Simulation summary

Crystal & Symmetry & Case & Theory & Phonon frequency at which cumulative κ$_{lat}$ reaches 50% of the total [cm^-1] & Phonon frequency at which cumulative κ$_{lat}$ reaches 90% of the total [cm^-1] \\
\hline
4H-germanium & P6$_3$/mmc, hexagonal & at 600 kelvin & DFT-r2SCAN & 60 & 146 \\
BiK$_3$O$_4$ & P$\bar{1}$, triclinic & at 300 kelvin & DFT-r2SCAN & 35 & 144 \\
CuSr$_2$Te$_2$F$_2$ & P$\bar{4}$m2, tetragonal & at 300 kelvin & DFT-r2SCAN & 40 & 115 \\
Ag$_2$W$_2$O$_7$ (silver pyrotungstate) & P$\bar{1}$, triclinic & at 300 kelvin & DFT-r2SCAN & 36 & 371 \\
europium stannate pyrochlore & - & at 600 kelvin & DFT-r2SCAN & 51 & 164 \\
AgAlO$_2$ (silver aluminium oxide) & P6$_3$/mmc, hexagonal & at 600 kelvin & DFT-r2SCAN & 137 & 413 \\
Ca2GaAlO5 & Ima2 & at 300 K & DFT-r2SCAN & 73 & 336 \\
Bi$_2$ZnRb$_2$Cs$_2$ & R$\bar{3}$m, rhombohedral & at 300 kelvin & r2SCAN+rVV10 & 18 & 39 \\
GaN (gallium mononitride) & - & at 600 kelvin & DFT-r2SCAN & 141 & 226 \\
ordered BaTe$_{0.75}$Se$_{0.25}$ & Pmmm, orthorhombic & at 600 kelvin & r2SCAN+rVV10 & 41 & 78 \\
WLuO$_4$Cl & P$\bar{1}$, triclinic & at 600 kelvin & DFT-r2SCAN & 42 & 270 \\
CaMg2ZnF8 & Cmmm & at 300 K & DFT-r2SCAN & 86 & 242 \\